{"formula": "Na₃B₆O₁₀Cl", "sg": "P2₁2₁2₁", "xc": "DFT-r2SCAN", "bulk modulus [GPa]": 43}
{"formula": "Y₅Cu", "sg": "P4/mmm", "xc": "DFT-r2SCAN", "bulk modulus [GPa]": 45}